DFT results

silver metatitanate (P-1, No. 2)
functional: r2SCAN+U
total magnetic moment: 0.00 μB/formula unit

LaCeScPN5 (Fmmm)
functional: r2SCAN
total magnetic moment: 0.00 μB/formula unit

Eu2OsH6 (Fm-3m)
functional: r2SCAN
net magnetic moment per f.u.: 14.00 μB

MgNiTb (Cmcm, No. 63)
functional: HSE06
remark: other calculations of this phase find no net moment
net magnetic moment: 6.39 μB/formula unit

BaFe2NaO6 (Fm-3m, No. 225)
functional: r2SCAN
magnetic moment per formula unit: 7.82 μB

Li2Be7Nb2O11 (P3m1)
functional: r2SCAN
M_tot: 0.00 μB per formula unit

F2MoO3Sn (P1, No. 1)
functional: r2SCAN
net moment per formula unit: 0.00 μB

AsBi15O56Zr16 (R-3m, No. 166)
functional: r2SCAN
total magnetic moment: 0.00 μB per formula unit